Calculated properties

formula; symmetry; case; method; remark; energy of cleavage [J m⁻²]
TaWSe4; C2/m; sheet, 1 layer; PBE+D3(BJ); -; 0.60
CaH2O2; P-3m1; sheet, 1 layer; r2SCAN+D3(BJ); -; 0.51
AgBr4Ga; C2/m; nanosheet, thickness of 2 layers; PET-OMat-S+D3(BJ) (machine-learned potential); -; 0.23
WTeSe; Pm; sheet, 2 layers; PBE+D3(BJ); -; 0.65
InGaS2; R3m; sheet, 1 layer; PBE+D3(BJ); -; 0.30
ordered PdTe0.5Se1.5; P2_1; nanosheet, 1 monolayer; CHGNet 0.3.0 (machine-learned potential); doubtful: it includes the strain energy of another functional's geometry; 0.24
4H-stannic sulfide; P6_3mc; nanosheet, 1 monolayer; PBE+D3(BJ); -; 0.32
rucklidgeite (PbBi2Te4); R-3m; sheet, 2 layers; rev-vdW-DF2; -; 0.33
epsilon-GaTe; P-6m2; sheet, 1 layer; PET-OMat-S+D3(BJ) (machine-learned potential); -; 0.30
WTe2; Pmn21; sheet, 2 layers; PBE+D3(BJ); -; 0.58
Ge2SSe; Pmc21; sheet, 2 layers; rev-vdW-DF2; -; 0.50
MgCdI4; C2/m; sheet, 2 layers; PET-OMat-S+D3(BJ) (machine-learned potential); -; 0.22
Hf2Se6Zr; P-31m; nanosheet, 1 monolayer; PBE+D3(BJ); -; 0.43
HfI2N2Zr; R3m; nanosheet, thickness of 3 layers; PBE+D3(BJ); -; 0.36
WMoS2Se2; Pm; sheet, 3 layers; PET-MAD-S 1.6+D3(BJ) (machine-learned potential); -; 0.47
4H-niobium(IV) selenide; -; nanosheet, thickness of 2 layers; PBE+D3(BJ); -; 0.62
ordered SnS1.5Se0.5; Pmn2_1; nanosheet, thickness of 2 layers; PET-OMat-S+D3(BJ) (machine-learned potential); -; 0.34
3R-tungsten(IV) sulfide; R3m; nanosheet, thickness of 4 layers; PBE+D3(BJ); -; 0.58
LiSbO2; P4mm; sheet, 4 layers; LDA; -; 0.48
indium(II) sulfide; R3m; nanosheet, thickness of 4 layers; PET-MAD-S 1.6+D3(BJ) (machine-learned potential); -; 0.33
tetradymite-type Bi2Se2Te; -; nanosheet, 1 monolayer; PBE+D3(BJ); -; 0.42
MoSeTe; R3m; nanosheet, 1 monolayer; PBE+D3(BJ); -; 0.60
S4SnV; P2/m; nanosheet, 1 monolayer; PBE+D3(BJ); -; 0.45
ε-gallium monoselenide; -; nanosheet, thickness of 2 layers; PBE+D3(BJ); -; 0.30